First-principles data

r²SCAN+rVV10 run on NaZnInCl6 (sodium zinc indium chloride) [#163] finished: electron effective mass in the ab plane = 0.58 m0, electron effective mass along the c axis = 0.68 m0
r2SCAN run on NaMgIrO4 (sodium magnesium iridium oxide) [#74] finished: electron effective mass along the b axis = 4.6 m0, electron effective mass along [100] = 21 m0
r²SCAN+U run on Ba3VO5 (barium vanadium oxide) [#130] finished: electron effective mass in the ab plane = 3.8 m0, electron effective mass along the c axis = 6.3 m0
r²SCAN+rVV10 run on K3PaCl7 (potassium protactinium chloride) [#8] finished: electron effective mass along a direction 14° from the reciprocal axis c* = 41 m0, electron effective mass along the b axis = 45 m0
r²SCAN+rVV10 run on SSeSn [#186] finished: electron effective mass in the ab plane = 0.32 m0, electron effective mass along the c axis = 0.51 m0
r²SCAN+rVV10 run on BaTa2S6 (barium tantalum sulfide) [#12] finished: electron effective mass along the b axis = 0.54 m0, m_n* at 16° to the bc-plane normal = 1.2 m0, electron effective mass along a direction 16° from [001] = 12 m0
r²SCAN+U run on Fe3Mn3O16P4 [#4] finished: electron effective mass m_e* at 18° from a = 0.54 m0, electron effective mass along a direction 18° from the reciprocal axis c* = 0.65 m0, electron effective mass along the b axis = 0.88 m0
r²SCAN+U run on Li4CoPtO6 (lithium cobalt platinum oxide) [#5] finished: electron effective mass along an axis tilted 7 degrees from [101] = 0.94 m0, electron effective mass along the b axis = 1.9 m0, electron effective mass along an axis tilted 6 degrees from [10−1] = 7.3 m0